Simulation summary

Calculations on TaO(PO4) (P4/n) with DFT (r2SCAN) yield a volume of the conventional unit cell of 166.2 Å³, a number of atoms in the cell of 14 and a volume per atom of 11.87 Å³.
With SevenNet-0+D3(BJ) (machine-learned potential), we obtain for rhombohedral Al₂InGaSe₆ (R3, No. 146) a unit-cell volume (hexagonal axes) of 656.7 Å³ and a number of formula units Z of 3.